Task: estimate the r²SCAN+rVV10 result for As4 Cd5 Mg1 (space group I41/a).
Answer: cell volume V 4013 Å³, number of formula units Z 16 and volume per atom 25.08 Å³

Task: estimate the r²SCAN+rVV10 result for chalcopyrite copper gallium selenide.
Answer: volume of the conventional unit cell (Z = 4) 344.3 Å³ and volume per atom 21.52 Å³

Q: What does r²SCAN+U give for La2 Ni1 O5 Zn1 (space group Ima2)?
A: The unit cell volume (Z = 4) is 492.8 Å³.

Task: estimate the r²SCAN+SOC result for C2 Nb1 Si1 Ta2 (space group I4mm).
Answer: conventional cell volume 168.4 Å³ and number of formula units Z 2

Task: estimate the PET-OMat-S (machine-learned potential) result for C2 Si1 Ta1 (space group P63mc).
Answer: unit cell volume 99.54 Å³ and number of atoms in the cell 8

Q: What does PBEsol give for As4 Hf1 Sc7 (space group I-42m)?
A: The unit cell volume is 462.6 Å³ and the number of atoms in the cell is 24.

Q: What does PBEsol give for Fe3 Mn1 Ni5 Pt4 (space group Cm)?
A: The unit cell volume (26 atoms) is 323.0 Å³.

Q: What does PBEsol give for Ir1 Nb9 (space group C2/m)?
A: The unit cell volume is 340.0 Å³, the number of atoms in the cell is 20 and the volume per atom is 17.00 Å³.

Q: What does r²SCAN+rVV10 give for BeIn2Te4 (space group I-4)?
A: The conventional cell volume is 442.5 Å³, the number of formula units Z is 2 and the volume per atom is 31.61 Å³.

Task: estimate the PBEsol result for rock-salt hafnium mononitride.
Answer: volume of the conventional unit cell 90.51 Å³, number of formula units Z 4 and volume per atom 11.31 Å³

Task: estimate the PBE+D3 result for Cs3Cu2I5 (space group Pnma).
Answer: unit-cell volume (40 atoms) 1667 Å³

Task: estimate the BLYP result for Co1 Fe1 (space group P-6m2).
Answer: unit cell volume 21.35 Å³, number of atoms in the cell 2 and volume per atom 10.68 Å³

Task: estimate the PBEsol result for Au1 I2 In1 (space group C2/m).
Answer: conventional cell volume (8 atoms) 301.3 Å³

Task: estimate the r²SCAN+rVV10 result for Ba1 Pt3 Si4 Zn1 (space group Cmcm).
Answer: cell volume (Z = 4) 637.9 Å³

Task: estimate the r²SCAN result for Mn1 O9 Sr3 Ti2 (space group P-3m1).
Answer: cell volume V (Z = 1) 173.4 Å³

Task: estimate the SevenNet-l3i5 (machine-learned potential) result for Bi8 O8 Se1 Te3 (space group C2/m).
Answer: cell volume (40 atoms) 815.9 Å³ and volume per atom 20.40 Å³

Task: estimate the r²SCAN result for Co1 Mo2 Ru3 (space group P-6m2).
Answer: unit cell volume (Z = 1) 83.43 Å³

Task: estimate the r²SCAN result for Mn2Ru5Co (space group P3m1).
Answer: cell volume V 107.8 Å³ and number of atoms in the cell 8

Q: What does PBEsol give for S1 Te4 Zn5 (space group R-3m)?
A: The volume of the conventional unit cell (hexagonal axes, 30 atoms) is 637.6 Å³ and the volume per atom is 21.25 Å³.

Task: estimate the PBE result for cubic zirconium mononitride.
Answer: unit cell volume (Z = 4) 96.95 Å³

Q: What does r²SCAN give for Hf1 Mo4 N4 Zr3 (space group I4mm)?
A: The unit-cell volume is 321.1 Å³ and the number of formula units Z is 2.

Task: estimate the HSE06 result for Co5 Cu1 In6 (space group Cmmm) (remark: doubtful).
Answer: unit cell volume 392.8 Å³ and number of formula units Z 2

Task: estimate the PET-OMat-S (machine-learned potential) result for Pb5SSe3Te (space group R3m).
Answer: unit cell volume (hexagonal axes, 30 atoms) 913.1 Å³ and volume per atom 30.44 Å³

Q: What does r²SCAN give for K3 Na1 O8 Te2 (space group P-3m1)?
A: The volume of the unit cell is 242.8 Å³ and the number of atoms in the cell is 14.